α-magnesium by PET-OMAD-S (machine-learned potential) => unit cell volume 44.82 Å³, number of atoms in the cell 2
C14 Laves phase CaCd2 by revPBE => unit-cell volume (12 atoms) 315.2 Å³, volume per atom 26.27 Å³
Cu8Ga (I4/mmm) by r2SCAN+rVV10 => cell volume 209.0 Å³, number of atoms in the cell 18
Nb3Au5 (P4/mmm) by SevenNet-0 (machine-learned potential) => volume of the conventional unit cell 144.5 Å³, number of atoms in the cell 8
HoAu2 (I4/mmm) by B3LYP => unit cell volume (Z = 2) 130.1 Å³, volume per atom 21.69 Å³
Co2Pd4NiPt (Pm) by EAM (force field) => volume of the unit cell (Z = 1) 107.4 Å³
Co3O2(BO3) (P2/m) by r2SCAN+U => unit-cell volume (Z = 2) 168.7 Å³
NbO(SeO3)F (P2_12_12_1) by r2SCAN+rVV10 => cell volume V (28 atoms) 394.5 Å³
Ag5NiSn2 (R3m) by DFT (r2SCAN) => conventional cell volume (hexagonal axes, 24 atoms) 426.7 Å³, volume per atom 17.78 Å³
Hf2PtSi2 (Immm) by DFT-LDA => conventional cell volume 159.2 Å³, number of formula units Z 2, volume per atom 15.92 Å³
Cu2InAlO4 (P-3m1) by SevenNet-l3i5 (machine-learned potential) => volume of the unit cell 97.20 Å³, number of formula units Z 1
AlB2 (P6/mmm) by DFT (r2SCAN) => conventional cell volume (Z = 1) 25.29 Å³, volume per atom 8.430 Å³